First-principles data

trigonal Na₁₄Mg₂Te₉ in P-3, trigonal, Na vacancy defect, 2c lattice site at (0, 0, 0.25) in reduced coordinates; r²SCAN+rVV10 with HSE06 band edges (remark: further charges may be stable); unpaired electrons (charge 0): 1; unpaired electrons (charge -1): 0.00
B1 magnesium sulphide, Cu replacing Mg; r²SCAN with HSE06 band edges; unpaired electrons (charge 0): 1; unpaired electrons (charge -1): 0.00
MgHgSe2 in P3m1, Mg vacancy; r²SCAN+rVV10 with HSE06 band edges; unpaired electrons (charge +2): 0.00; unpaired electrons (charge -1): 1; unpaired electrons (charge -2): 0.00
monoclinic ZnAu₂F₈ in P2₁/c, monoclinic, In replacing Zn; r²SCAN with HSE06 band edges (remark: further charges may be stable); unpaired electrons (charge +1): 0.00; unpaired electrons (charge 0): 1
HfSnSi2O7 in C2, Hf vacancy; r²SCAN with HSE06 band edges (remark: further charges may be stable); unpaired electrons (charge 0): 0.00; unpaired electrons (charge -3): 1; unpaired electrons (charge -4): 0.00
orthorhombic WO₂Cl₂ (tungsten dioxydichloride) in Pmc2₁, orthorhombic, O vacancy defect, Wyckoff site 2a, x = 0, y = 0.01, z = 0.23; r²SCAN+rVV10 with HSE06 band edges (remark: further charges may be stable); unpaired electrons (charge +2): 0.00; unpaired electrons (charge +1): 1
triclinic Li₄WO₅ in P-1, triclinic, Mg replacing Li, Wyckoff site 1a, x = 0, y = 0, z = 0; r²SCAN with HSE06 band edges (remark: further charges may be stable); unpaired electrons (charge +1): 0.00; unpaired electrons (charge 0): 1
R-niobia in C2/m, monoclinic, Hf replacing Nb; r²SCAN with HSE06 band edges; unpaired electrons (charge +2): 1; unpaired electrons (charge -1): 0.00
tetragonal BaAgSeF in P4/nmm, tetragonal, N replacing Se; r²SCAN with HSE06 band edges; unpaired electrons (charge +1): 2; unpaired electrons (charge 0): 1; unpaired electrons (charge -1): 0.00
BaHfF6 in Cmme, interstitial F; r²SCAN with HSE06 band edges; unpaired electrons (charge +1): 0.00; unpaired electrons (charge 0): 1; unpaired electrons (charge -1): 0.00
monoclinic Ga₇BN₈ in Cm, monoclinic, C replacing N, Wyckoff position 4b at (0.08, 0.28, 0.53); r²SCAN with HSE06 band edges; unpaired electrons (charge +3): 0.00; unpaired electrons (charge +1): 0.00; unpaired electrons (charge 0): 1; unpaired electrons (charge -1): 0.00
InAs (indium(III) arsenide), Mo at an interstitial site; r²SCAN+rVV10 with HSE06 band edges (remark: further charges may be stable); unpaired electrons (charge +3): 3; unpaired electrons (charge +2): 4; unpaired electrons (charge +1): 5
zinc-blende GaAs in F-43m, Ta on Ga's site; r²SCAN with HSE06 band edges; unpaired electrons (charge +2): 0.00; unpaired electrons (charge +1): 1; unpaired electrons (charge 0): 2
monoclinic RbH₂PO₃ (rubidium dihydrogen phosphite) in P2₁/c, monoclinic, N replacing O, at (0.33, 0.13, 0.76) on a 4e lattice site; r²SCAN with HSE06 band edges; unpaired electrons (charge +3): 0.00; unpaired electrons (charge +1): 0.00; unpaired electrons (charge 0): 1; unpaired electrons (charge -1): 0.00
monoclinic Sr₄AlNbO₈ in P2₁/c, monoclinic, La replacing Sr, at (0.21, 0.22, 0.55) on a 4e lattice site; r²SCAN with HSE06 band edges (remark: further charges may be stable); unpaired electrons (charge +1): 0.00; unpaired electrons (charge 0): 1
8H-ZnS in P63mc, In on Zn's site, site 2b at 1/3 2/3 0.75; r²SCAN with HSE06 band edges (remark: further charges may be stable); unpaired electrons (charge +1): 0.00; unpaired electrons (charge 0): 1